Computed values

r2SCAN gives Cs3AuGe4 (space group No. 59) an average net Bader charge per Cs atom of 0.74 e, an average net Bader charge per Au atom of -0.72 e and an average net Bader charge per Ge atom of -0.38 e.

r2SCAN predicts that Ni2B (space group C2/m) has a C46 of -5.1 GPa.

revTPSS gives Ti6MoWCo4 (space group I4/mmm) an electronic DOS in a window of about ±0.4 eV centered on the Fermi energy of 0.936 states/eV per atom.

r2SCAN gives Sr4AlGe3 (space group Pmm2) (remark: metallic, and in good metals electrons carry most of the heat) a Pugh's ratio B/G of 1.34, a speed of longitudinal sound waves of 4.39 km s⁻¹, a transverse wave speed c_T of 2.69 km s⁻¹, a v_m of 2.97 km s⁻¹, a Debye temperature of 285 K and a minimum lattice thermal conductivity of 0.56 W/(m K).

the bands' velocities (r2SCAN, with PBEsol's spin-orbit correction) gives HfBeSi (space group No. 194) (spin-orbit: if heavy) a ħω_p (r²SCAN) of 2.02 eV.

r2SCAN predicts that strontium monoxide (space group No. 194) has an electron effective mass of 0.75 m_0. When SrO (Fm-3m) is measured, the electron mass is 0.77 m_e (polaron, Hall mobility).

r2SCAN gives Mg2RuSn (space group No. 194) a Ru 4d PDOS per atom integrated over occupied states of 8.0, a DOS-weighted average of E − E_F over occupied Ru 4d states of -1.73 eV, a Sn 5s PDOS per atom integrated over occupied states of 1.5, a DOS-weighted average of E − E_F over occupied Sn 5s states of -7.79 eV, a Sn 5p PDOS per atom integrated over occupied states of 3.3 and a DOS-weighted average of E − E_F over occupied Sn 5p states of -3.06 eV.

r2SCAN gives YMgAgZn (space group No. 216) an imaginary part of the interband dielectric function at 3 eV of 19 and an imaginary part of the interband dielectric function at 5 eV of 6.0.

r2SCAN with spin–orbit coupling predicts that electrons in Cs3CdH5 (space group I4/mcm) has a thermoelectric power (TEP) at 900 K with doping of 1e+18 per cubic centimetre of -708 μV K⁻¹, a thermoelectric power (TEP) at 900 K with doping of 1e+19 per cubic centimetre of -510 μV K⁻¹, a thermoelectric power (TEP) at 900 K with doping of 1e+20 per cubic centimetre of -314 μV K⁻¹ and a thermoelectric power (TEP) at 900 K with doping of 1e+21 per cubic centimetre of -133 μV K⁻¹.

r2SCAN predicts that YMgGa (space group No. 189) has an average net Bader charge per Y atom of 1.51 e, an average net Bader charge per Mg atom of 1.38 e and an average net Bader charge per Ga atom of -2.89 e.

LDA predicts that AgCu (space group No. 194) has a frequency of the lowest Γ-point optical mode (negative values denote imaginary frequencies) of 96.82 1/cm.

HSE06 with spin–orbit coupling predicts that the In0.1875Ga0.8125As0.5625P0.4375/AlAs1−xPx (x = 0.125) heterojunction on GaAs(001) has a conduction band offset E_c(AlAs0.875P0.125) − E_c(In0.1875Ga0.8125As0.5625P0.4375) of -0.00866 eV, a valence band offset E_v(In0.1875Ga0.8125As0.5625P0.4375) − E_v(AlAs0.875P0.125) of 0.460 eV, a calculated energy gap of In0.1875Ga0.8125As0.5625P0.4375 of 1.52 eV and a calculated energy gap of AlAs0.875P0.125 of 1.97 eV.

r2SCAN+rVV10 predicts that P6422 TaSi2(0001) on Fm-3m Pd(111) has a work per unit area to separate the interface into two free surfaces of 5.20 J/m2, a shortest distance across the interface of 2.45 angstrom and a contact potential difference Φ(TaSi2) − Φ(Pd) of -1.09 eV.

r2SCAN gives Ca2Pt4Ge3Sb (space group No. 115) an imaginary part of the interband dielectric function at 3 eV of 6.0 and an imaginary part of the interband dielectric function at 5 eV of 7.5.

r2SCAN with spin–orbit coupling predicts that electron carriers in Na2AuAs (space group No. 63) (remark: The undoped crystal's own electrons and holes change the coefficient by 10 μV/K or more up to 10¹⁸ per cm³ at 600 K and up to 10¹⁹ at 900 K, and the second set's often at heavier doping and lower temperature too. Those values hang on the gap, and on giving electrons and holes the same relaxation time. r2SCAN usually makes a gap too narrow. HSE06 gives these bands a gap of 0.69 eV) has a maximum PF/τ at 300 K of 6.7 ×10¹⁰ W/(m K² s), a maximum PF/τ at 600 K of 20 ×10¹⁰ W/(m K² s) and a maximum PF/τ at 900 K of 38 ×10¹⁰ W/(m K² s).

r2SCAN predicts that Ca2AgFeO3Se (space group No. 129) has a bulk modulus B_0 of 98 GPa.